Bi2ScAlO6 (R3) was studied in r²SCAN, where its highest zone-centre vibration of the computed cell equals 714.3 cm⁻¹ and its energy of mixing from BiAlO3 and BiScO3 in the R3c structure equals 8.499 meV/atom.

Within r²SCAN, Ru₂NiPdP₂ (P4̄m2) is found to have a highest zone-centre vibration of the computed cell of 453.8 cm⁻¹ and an energy of mixing from RuPdP and RuNiP in the F-43m structure of 17.76 meV/atom.

MgTl₂SiTeSe₃ (Cm) was studied in PET-OMat-S (machine-learned potential), where its highest zone-centre vibration of the computed cell equals 393.4 cm⁻¹ and its energy of mixing from MgTl2SiTe4 and MgTl2SiSe4 in the I-42m structure equals 1.311 meV/atom.

Within GGA-PBEsol, wurtzite zinc monosulfide is found to have a highest zone-centre vibration of the computed cell of 340.2 cm⁻¹.

Within r²SCAN+D3(BJ), Rb2PN5 (Fmmm) is found to have a highest zone-centre vibration of the computed cell of 2087 cm⁻¹ and an energy of mixing from RbN3 and RbP3 in the I4/mcm structure of 82.37 meV/atom.

La₂PdPtGe₄ (Amm2) (1/1 SL) was studied in MACE-MPA-0 (machine-learned potential), where its highest zone-centre vibration of the computed cell equals 221.8 cm⁻¹.

InAl₃GaPAs₄ (Cm) was studied in HSE06, where its highest zone-centre vibration of the computed cell equals 420.1 cm⁻¹ and its energy of mixing from InAl4PAs4 and InGa4PAs4 in the Cm structure equals -0.741 meV/atom.

Within SevenNet-0 (machine-learned potential), Sn (Fmmm) is found to have a highest zone-centre vibration of the computed cell of 63.59 cm⁻¹.

Within r²SCAN, wurtzite MgO (P63mc) is found to have a highest zone-centre vibration of the computed cell of 584.5 cm⁻¹.

Sr₂Mo₃WS₁₂ (C2) was studied in PET-OMAD-S (machine-learned potential), where its highest zone-centre vibration of the computed cell equals 427.6 cm⁻¹.

B1 zinc monoxide was studied in rev-vdW-DF2, where its highest zone-centre vibration of the computed cell equals 503.4 cm⁻¹.

Within HSE06, CdTi₂O₅ (Cmcm) is found to have a highest zone-centre vibration of the computed cell of 1002 cm⁻¹.

Within r²SCAN, Lu₃BiO₃ (C2/m) is found to have a highest zone-centre vibration of the computed cell of 552.2 cm⁻¹.

Mn₂IrO₄ (Imma) (ordered, space group Imma, 62% unlike pairs) was studied in MACE-MPA-0 (machine-learned potential) (remark: not the ground state; doubtful: it relaxed to a cell whose proportions differ from the given one's by over 8%), where its highest zone-centre vibration of the computed cell equals 541.8 cm⁻¹ and its energy relative to the Cmmm order equals 235.3 meV/atom.

Within r²SCAN, diyttrium trisulfide (Y₂S₃) (C2/c) is found to have a highest zone-centre vibration of the computed cell of 321.6 cm⁻¹.

Sn3GeO8 (R-3) was studied in rigid-ion Morse (force field), where its highest zone-centre vibration of the computed cell equals 815.2 cm⁻¹ and its energy of mixing from SnO2 and GeO2 in the Pa-3 structure equals -12.38 meV/atom.